Computed values

| Compound | Symmetry | Functional | Remark | Result |
|---|---|---|---|---|
| Pr2Mn3Cu9As7 | P-6 | DFT (r2SCAN) | - | volume of the conventional unit cell (Z = 1) 338.7 Å³ |
| Sr2H3I | P-3m1 | r²SCAN+rVV10 | - | volume of the conventional unit cell (Z = 1) 117.2 Å³ |
| CuAl3 | C2/m | LAK | - | volume of the conventional unit cell 119.0 Å³; number of formula units Z 2 |
| Ba2NiScSbO3 | P4/nmm | r²SCAN+rVV10 | - | volume of the conventional unit cell (16 atoms) 295.5 Å³ |
| Ti4CoCuAl4 | Amm2 | DFT (PBEsol) | - | volume of the conventional unit cell (20 atoms) 290.2 Å³ |
| FrPbF3 | R3c | DFT (PBEsol) | - | volume of the conventional unit cell (hexagonal axes, Z = 6) 670.5 Å³; volume per atom 22.35 Å³ |
| SnV3C2Ge2 | Pmm2 | hybrid DFT (HSE06) | doubtful: the cell isn't fully relaxed | volume of the conventional unit cell (Z = 1) 139.6 Å³; volume per atom 17.45 Å³ |
| LaTa3W2MoS12 | P21/m | r²SCAN+rVV10 | - | volume of the conventional unit cell 801.0 Å³; number of atoms in the cell 38 |
| Ca2Pd3As | R-3m | PET-OMat-S (machine-learned potential) | - | volume of the conventional unit cell (hexagonal axes) 347.5 Å³; number of atoms in the cell 18; volume per atom 19.31 Å³ |
| CsPtO6I | P312 | DFT (r2SCAN) | - | volume of the conventional unit cell 160.1 Å³; number of atoms in the cell 9 |
| Mn4Fe4CO | Pmmm | SevenNet-l3i5 (machine-learned potential) | doubtful: it relaxed to a cell whose proportions differ from the given one's by over 8% | volume of the conventional unit cell (Z = 1) 98.35 Å³; volume per atom 9.835 Å³ |
| Cu2Te3 | C2/m | r²SCAN+rVV10 | - | volume of the conventional unit cell 458.6 Å³; number of atoms in the cell 20 |
| GdInAl3 | I4mm | DFT (r2SCAN) | not the ground state | volume of the conventional unit cell 214.9 Å³; number of atoms in the cell 10 |
| Si6Ge5C | P31m | DFT (r2SCAN) | - | volume of the conventional unit cell (Z = 1) 227.5 Å³ |
| zirconium monocarbide (ZrC) | P63mc | MACE-MPA-0 (machine-learned potential) | - | volume of the conventional unit cell (Z = 16) 512.7 Å³; volume per atom 16.02 Å³ |
| AgAl2Te3I | Cm | DFT (r2SCAN) | - | volume of the conventional unit cell 472.6 Å³; number of atoms in the cell 14; volume per atom 33.76 Å³ |
| IrO2 | P42/mnm | DFT (PBEsol) | - | volume of the conventional unit cell 63.12 Å³; number of atoms in the cell 6 |
| ZnAsS3 | C2/m | r²SCAN+rVV10+SOC | - | volume of the conventional unit cell (Z = 4) 415.4 Å³ |
| NbMoS4 | R3m | GFN1-xTB (tight binding) | - | volume of the conventional unit cell (hexagonal axes) 301.9 Å³; number of formula units Z 3; volume per atom 16.77 Å³ |
| ThTeF2 | Pmmn | DFT (PBEsol) | - | volume of the conventional unit cell 151.5 Å³; number of atoms in the cell 8; volume per atom 18.94 Å³ |
| KLi2Sb | Fm-3m | PET-OMAD-S (machine-learned potential) | - | volume of the conventional unit cell 359.3 Å³; number of formula units Z 4 |
| Li2SrI4 | C2/m | LC-ωPBE | - | volume of the conventional unit cell 546.3 Å³; number of formula units Z 2 |
| Ti15S28 | P-3 | r²SCAN+rVV10 | - | volume of the conventional unit cell 809.7 Å³; number of atoms in the cell 43 |
| ZrBH | R-3m | DFT (PBE) | - | volume of the conventional unit cell (hexagonal axes) 174.6 Å³; number of formula units Z 6 |
| Hf3ZrN2 | P-3m1 | DFT (r2SCAN) | - | volume of the conventional unit cell 188.6 Å³; number of formula units Z 2 |
| In4SbP3 | P-43m | PET-OMAD-S (machine-learned potential) | - | volume of the conventional unit cell 220.0 Å³; number of atoms in the cell 8; volume per atom 27.50 Å³ |
| DyCrGeO5 | C2/c | DFT (r2SCAN) | - | volume of the conventional unit cell (32 atoms) 372.5 Å³ |
| LiK2BiBr6 | R3 | PET-MAD-S 1.6 (machine-learned potential) | - | volume of the conventional unit cell (hexagonal axes, 30 atoms) 979.6 Å³ |
| PbSb2Te4 | R-3m | DFT-LDA | - | volume of the conventional unit cell (hexagonal axes, 21 atoms) 663.7 Å³ |
| Na2PtI6 | R-3 | r²SCAN+rVV10 | - | volume of the conventional unit cell (hexagonal axes) 939.6 Å³; number of formula units Z 3; volume per atom 34.80 Å³ |
| TaNbIr6 | P-6m2 | DFT (PBEsol) | - | volume of the conventional unit cell 117.2 Å³; number of formula units Z 1 |
| strontium iodate (Sr(IO3)2) | P3 | HSE06+D3 | - | volume of the conventional unit cell 146.2 Å³; number of formula units Z 1 |